Calculated properties

| compound | space group | theory | result |
|---|---|---|---|
| Ga7Al | Fm-3m | r2SCAN meta-GGA | plasma energy 11.23 eV; root mean square (RMS) electron velocity on the Fermi surface 14.9 ×10⁵ m/s; product of resistivity and mean free path 6.13 ×10⁻¹⁶ Ω m² |
| Ba2NiIr | R3m | r2SCAN+rVV10 | plasma energy 2.23 eV; root mean square (RMS) electron velocity on the Fermi surface 4.36 ×10⁵ m/s; product of resistivity and mean free path 45.3 ×10⁻¹⁶ Ω m²; minimum plasma frequency 1.52 eV; maximum Drude plasma frequency 2.51 eV; electrical resistivity times electron mean free path (ρ·λ) for transport along the best axis 34.7 ×10⁻¹⁶ Ω m² |